a Bi4 Mg1 Ni2(011) slab (Cmcm, no. 63) (terminated by MgBi (out of MgBi$_2$) over Bi (out of MgBi$_2$) and Ni) was studied in r2SCAN+rVV10, where its Δz of surface Bi (positive away from the slab center) equals -0.22 angstrom and its Δz of surface Mg (positive away from the slab center) equals -0.96 angstrom.

Within r2SCAN, a Hf1 O4 Ti1(101) slab (I4$_1$/a, no. 88) (terminated by O over Hf) is found to have a Δz of surface O (positive away from the slab center) of 0.05 angstrom.

Within r2SCAN, a Ba1 La2 O5 Zn1(101) slab (I4/mcm, no. 140) (terminated by half a plane of O over La) is found to have a Δz of surface O (positive away from the slab center) of -0.30 angstrom.

The (111) surface of Sr2GeO4 (Fddd) (ending in Sr over O) was studied in r2SCAN, where its Δz of surface Sr (positive away from the slab center) equals -0.12 angstrom.

Within r2SCAN, an Ag2 B2 S3 Se1(30$\bar{1}$) slab (C2, no. 5) (terminated by S over Ag$_2$B$_2$SeS) is found to have a Δz of surface S (positive away from the slab center) of 0.28 angstrom.

Within r2SCAN+rVV10, a Mo2 Se6 W1(0001) slab (P$\bar{6}$m2, no. 187) (terminated by Se over Mo, Se and Se) is found to have a Δz of surface Se (positive away from the slab center) of 0.00 angstrom.

a Cu2 Hf1 S5 Sr2(31$\bar{1}$) slab (C2/m, no. 12) (terminated by Cu over SrS) was studied in r2SCAN, where its Δz of surface Cu (positive away from the slab center) equals -0.58 angstrom.

Within r2SCAN, an Au1 Nb1(110) slab (Cmme, no. 67) (terminated by Au1 Nb1 over Au1 Nb1) is found to have a Δz of surface Nb (positive away from the slab center) of -0.22 angstrom and a Δz of surface Au (positive away from the slab center) of -0.03 angstrom.

Within r2SCAN, a Ge1 K4 O4(101) slab (P$\bar{1}$, no. 2) (terminated by K over K and 2 O) is found to have a Δz of surface K (positive away from the slab center) of -0.41 angstrom.

The (001) surface of LaCuOSe (P4/nmm) (ending in half a plane of Cu over Se) was studied in r2SCAN, where its Δz of surface Cu (positive away from the slab center) equals -0.71 angstrom.

Within r2SCAN, the (001) surface of BaCuSi2P3 (P21/m) (ending in Ba over 2 P) is found to have a Δz of surface Ba (positive away from the slab center) of -0.51 angstrom.

a Cs1 La1 O12 P4(100) slab (P2$_1$, no. 4) (terminated by O over half a plane of O and PO) was studied in r2SCAN, where its Δz of surface O (positive away from the slab center) equals 0.05 angstrom.

a Co1 Cs2 O3(021) slab (Cmce, no. 64) (terminated by Cs over O (out of CoO), Cs, O, Co (out of CoO), O and 2 O) was studied in r2SCAN+U, where its Δz of surface Cs (positive away from the slab center) equals -0.08 angstrom.

Within r2SCAN, a B1 C1 Ni1 Y1(101) slab (P4/nmm, no. 129) (terminated by Y over Ni) is found to have a Δz of surface Y (positive away from the slab center) of -0.20 angstrom.

Within r2SCAN, a Ca1 La2 O4(001) slab (Pnma, no. 62) (terminated by O over O and Ca) is found to have a Δz of surface O (positive away from the slab center) of -0.32 angstrom.

Within r2SCAN, a Ga4 O8 Sn1(001) slab (C2/m, no. 12) (terminated by O over Ga) is found to have a Δz of surface O (positive away from the slab center) of -0.09 angstrom.

a N3 Sc2 Zr1(001) slab (Immm, no. 71) (terminated by half a plane of ZrN over ScN) was studied in r2SCAN, where its Δz of surface N (positive away from the slab center) equals -0.12 angstrom and its Δz of surface Zr (positive away from the slab center) equals -0.22 angstrom.

A (001)-oriented surface of cupromolybdite (Cu$_3$Mo$_2$O$_9$) (terminated by O over O and Mo) was studied in r2SCAN, where its Δz of surface O (positive away from the slab center) equals -0.06 angstrom.

The (110) surface of Tb3Cu3Sb4 (I-43d) (ending in half a plane of Sb over TbCu) was studied in r2SCAN, where its Δz of surface Sb (positive away from the slab center) equals -0.06 angstrom.

a Mn1 O11 P3 Sr2(011) slab (P2$_1$/c, no. 14) (terminated by SrO$_4$ over O) was studied in r2SCAN+U, where its Δz of surface Sr (positive away from the slab center) equals -0.43 angstrom.

Within r2SCAN, the (010) surface of clinopyroxene ZnSiO3 (C2/c) (ending in Zn (out of ZnO2) over 2 O (out of ZnO2) and Zn) is found to have a Δz of surface Zn (positive away from the slab center) of -0.36 angstrom.

a Sc1 Se5(021) slab (Cmcm, no. 63) (terminated by half a plane of Se over Se) was studied in r2SCAN+rVV10, where its Δz of surface Se (positive away from the slab center) equals -0.28 angstrom.

A (100)-oriented surface of parawollastonite (CaSiO$_3$) (P2$_1$/c, no. 14) (terminated by O over Si, 2 O and O) was studied in r2SCAN, where its Δz of surface O (positive away from the slab center) equals -0.62 angstrom.

Within r2SCAN+rVV10, the (111) surface of galena (PbS) (Fm-3m) (ending in half a plane of Pb over S) is found to have a Δz of surface Pb (positive away from the slab center) of -0.33 angstrom.